{"compound": "MgCdTe2", "space_group": "P-4m2", "system": "self-trapped hole", "method": "r2SCAN+rVV10", "remark": "no self-trapped carrier was found", "polaron binding energy [eV]": 0.00}
{"compound": "C12H24Ca2CoN6O24", "space_group": "P-1", "method": "r2SCAN+U+rVV10", "second-order elastic constant C11 [GPa]": 41.4, "second-order elastic constant C12 [GPa]": 19.5, "second-order elastic constant C13 [GPa]": 18.0, "second-order elastic constant C22 [GPa]": 33.0, "second-order elastic constant C23 [GPa]": 14.8, "second-order elastic constant C33 [GPa]": 82.8}
{"compound": "Cr(110)–SiC(112̄0) (4H structure) interface", "method": "r2SCAN+rVV10", "remark": "this method failed its lab check", "reversible work per unit area to separate the interface into two free surfaces [J/m^2]": 3.93, "work of adhesion (lesser of the work of separation and twice the metal surface energy) [J/m^2]": 3.93, "Young contact angle θY [degrees]": 75}
{"compound": "Al1 F4 In1", "space_group": "Pnma", "system": "(010)-oriented surface", "method": "DFT-r2SCAN", "remark": "may be polar", "γ_surf [J/m^2]": 1.64}
{"compound": "C2 N1 Ti6", "space_group": "P4₂/mnm", "method": "DFT-r2SCAN", "highest lattice vibrational frequency [cm-1]": 691, "mean phonon frequency [cm-1]": 360, "TD derived from the average phonon frequency [K]": 691, "widest phononic band gap [cm-1]": 94, "E_ZPE [meV/atom]": 67.0, "specific heat capacity at constant volume cV (T = 298 K) [J g⁻¹ K⁻¹]": 0.529}
{"compound": "Au1 P2 Se3 Y6", "space_group": "C2/m", "method": "DFT-r2SCAN", "CIE 1976 lightness": 55, "a*": 8, "b* coordinate in CIELAB colour space": -1, "CIELAB chroma": 8}
{"compound": "Ca4 S1 Se3", "space_group": "Cmmm", "system": "(001) plane strained biaxially by -3.6%, remaining dimensions unchanged", "method": "DFT-r2SCAN", "mean NN distance [Å]": 2.823, "minimum distance from Ca to its nearest neighbors [Å]": 2.793, "longest center-to-vertex distance in the Ca coordination polyhedron [Å]": 2.918}
{"compound": "Br8 Co1 Fe2 Tl1", "space_group": "P1", "method": "DFT-HSE06", "largest magnitude of the magnetisation integrated over one Fe-centred atomic sphere [μ_B]": 3.90, "largest magnitude of the magnetisation integrated over one Co-centred atomic sphere [μ_B]": 2.63, "largest magnitude of the magnetisation integrated over one Br-centred atomic sphere [μ_B]": 0.16}
{"compound": "Hf1 K2 O6 Sb2", "space_group": "P3̄m1", "method": "r2SCAN + SOC", "spin-orbit-induced spin splitting in the valence band [meV]": 0.00, "VB spin-splitting coefficient α [eV Å]": 0.00, "energy separation of the spin-split conduction bands [meV]": 0.00, "spin-splitting parameter α of the conduction band [eV Å]": 0.00}
{"compound": "B2 Ba2 O6 Sr1", "space_group": "R3̄m", "method": "DFT-r2SCAN", "calculated VBM–CBM gap [eV]": 4.17}
{"compound": "Al4 Cu1 Ir3 Y2", "space_group": "P4̄m2", "method": "DFT-r2SCAN", "calculated VBM–CBM gap [eV]": 0.00}
{"compound": "Cu2 Hf2 Ti3", "space_group": "R3m", "method": "DFT-r2SCAN", "net magnetic moment μ [Bohr magnetons per atom]": 0.00}
{"compound": "BaAu3Ga2", "space_group": "Cmcm", "method": "DFT-r2SCAN", "g(EF) [per eV per atom]": 0.47}
{"compound": "Ir4 Sc1 Y3", "space_group": "P4/mmm", "method": "DFT-r2SCAN", "zz component of the Sc electric-field-gradient tensor in its principal axis system [×10²¹ V/m²]": -0.21, "Sc quadrupolar asymmetry parameter ηQ": 0.00, "absolute value of the nuclear quadrupole coupling constant of scandium [MHz]": 1.10, "max. NQR freq. (Sc) [MHz]": 0.235}
{"compound": "Br4 I2 Na2 Nb1", "space_group": "I4/mmm", "method": "DFT-r2SCAN", "D_calc [g/cm^3]": 3.916, "mean NN distance [Å]": 2.841, "length of lattice vector a [Å]": 7.194, "lattice parameter c [Å]": 11.67, "mean bond length between the Na site and its 12 nearest neighbours [Å]": 3.780}
{"compound": "Ag1 Cu7", "space_group": "P6̄m2", "method": "PET-OMat-S (machine-learned potential)", "ΔHf [eV atom⁻¹]": 0.27}
{"compound": "VNiBe2", "space_group": "Fm-3m", "system": "(210) surface", "method": "DFT-PBEsol", "work function φ [eV]": 4.50}
{"compound": "Mn2 S4 Sn1", "space_group": "P2/m", "method": "DFT-r2SCAN", "ΔHf [eV atom⁻¹]": -0.74}
{"compound": "Ag1 Cu5 Ru2", "space_group": "P3m1", "system": "uniaxial strain ε = -1.5% along [0001]", "method": "vdW-DF-cx", "density of states within about 0.2 eV of the Fermi energy [states/eV per atom]": 0.810}
{"compound": "Li1 Nb13 O33", "space_group": "C2/m", "system": "(100)-oriented surface, terminated by a half layer of O, with Nb, O, a half layer of O, NbO, O, a half layer of O and NbO₂ beneath", "method": "DFT-r2SCAN", "filled surface-state level above Ev [eV]": 0.54, "half the trace of the surface stress tensor (tensile positive) [N/m]": 3.3}
{"compound": "Cd3 Ir1 O6", "space_group": "R3", "method": "DFT-r2SCAN", "energy above the lowest-energy combination of other phases [meV/atom]": 36}
{"compound": "Cl6 Rb2 W1", "space_group": "C2/m", "system": "(110)-oriented surface, RbCl₃-terminated, with W beneath, from the bulk band edges", "method": "DFT-HSE06", "surface ionisation energy [eV]": 5.69}
{"compound": "tetragonal Cu₂S", "system": "point defect Cuᵢ", "method": "r2SCAN with HSE06 band edges", "(0/+1) level relative to the valence band maximum [eV]": 1.72, "(0/+1) level's depth below the conduction band minimum [eV]": 0.02, "(−1/0) level relative to the valence band maximum [eV]": 1.73, "(−1/0) level's depth below the conduction band minimum [eV]": 0.01}
{"compound": "Hf6In2N", "space_group": "P-3m1", "method": "DFT-r2SCAN", "atomic volume [Å³/atom]": 19.5}